Simulation summary

Compound & Symmetry & Case & Theory & Remark & Result \\
\hline
sphalerite ZnTe & - & aluminum replacing zinc adjacent to chlorine replacing tellurium ($\mathrm{Al_{Zn}}$–$\mathrm{Cl_{Te}}$) & r2SCAN meta-GGA & Al_Zn–Cl_Te can rearrange into a lower defect & metastable (2+/+) charge transition level above the VBM 1.37 eV \\
Mg1 O1 & Fm$\bar{3}$m & gallium replacing magnesium adjacent to nitrogen replacing oxygen ($\mathrm{Ga_{Mg}}$–$\mathrm{N_{O}}$) & HSE06 hybrid DFT & - & metastable (0/-) charge transition level above the VBM 6.37 eV; metastable (0/-) charge transition level below the CBM 0.17 eV; metastable (-/2-) charge transition level above the VBM 6.29 eV; metastable (-/2-) charge transition level below the CBM 0.25 eV \\
beta-Ga$_2$O$_3$ & C2/m & carbon replacing oxygen adjacent to hafnium replacing gallium ($\mathrm{C_{O}}$–$\mathrm{Hf_{Ga}}$) & HSE06 hybrid DFT & the host may rearrange around C_O–Hf_Ga(+3) & metastable (4+/3+) charge transition level above the VBM 1.87 eV; metastable (4+/3+) charge transition level below the CBM 2.31 eV \\
Hf1 O2 & Pca2$_1$ & zirconium replacing hafnium adjacent to a hafnium monovacancy ($\mathrm{Zr_{Hf}}$–$\mathrm{V_{Hf}}$) & HSE06 hybrid DFT & Zr_Hf–v_Hf(-4) may not be converged; Zr_Hf–v_Hf can rearrange into a lower defect & metastable (3-/4-) charge transition level above the VBM 1.84 eV; metastable (3-/4-) charge transition level below the CBM 4.25 eV \\
wurtzite GaN & P6$_3$mc & phosphorus replacing nitrogen adjacent to a native nitrogen interstitial ($\mathrm{P_{N}}$–$\mathrm{N_{i}}$) & r2SCAN meta-GGA & - & metastable (2+/+) charge transition level above the VBM 0.80 eV \\
A-type La$_2$O$_3$ & - & zirconium replacing lanthanum adjacent to a lanthanum monovacancy ($\mathrm{Zr_{La}}$–$\mathrm{V_{La}}$) & HSE06 hybrid DFT & the host may rearrange around Zr_La–v_La(0) & metastable (0/-) charge transition level above the VBM 2.27 eV; metastable (0/-) charge transition level below the CBM 3.03 eV \\
m-ZrO$_2$ & - & calcium replacing zirconium ($\mathrm{Ca_{Zr}}$) & PBE0 & - & metastable (-/2-) charge transition level above the VBM 1.23 eV \\
alpha-Al$_2$O$_3$ & R$\bar{3}$c & lanthanum replacing aluminum adjacent to interstitial hydrogen ($\mathrm{La_{Al}}$–$\mathrm{H_{i}}$) & r2SCAN meta-GGA & - & metastable (+/0) charge transition level above the VBM 5.53 eV; metastable (0/-) charge transition level above the VBM 4.06 eV \\
ordered Hf$_{0.5}$Zr$_{0.5}$O$_2$ & Pc & silicon replacing hafnium adjacent to a zirconium monovacancy ($\mathrm{Si_{Hf}}$–$\mathrm{V_{Zr}}$), ordered alloy phase & r2SCAN meta-GGA & Si_Hf–v_Zr can rearrange into a lower defect & metastable (2-/3-) charge transition level above the VBM 0.38 eV \\
diamond-cubic Ge & Fd-3m & C on Ge's site next to interstitial F & r2SCAN meta-GGA & - & metastable (+/0) charge transition level above the VBM 0.41 eV \\
C-type Y$_2$O$_3$ & - & hafnium replacing yttrium adjacent to nitrogen replacing oxygen ($\mathrm{Hf_{Y}}$–$\mathrm{N_{O}}$) & HSE06 hybrid DFT & Hf_Y–N_O(+5) may not be converged & metastable (5+/4+) charge transition level above the VBM 1.16 eV; metastable (5+/4+) charge transition level below the CBM 4.50 eV \\
zinc-blende ZnS & F-43m & interstitial H next to interstitial H & HSE06 hybrid DFT & - & metastable (2+/+) charge transition level above the VBM 2.37 eV; metastable (2+/+) charge transition level below the CBM 1.00 eV \\
α-quartz SiO2 & P3221 & Hf on Si's site next to interstitial Na & HSE06 hybrid DFT & the host may rearrange around Hf_Si–Na_i(-1) & metastable (0/-) charge transition level above the VBM 5.82 eV; metastable (0/-) charge transition level below the CBM 1.97 eV \\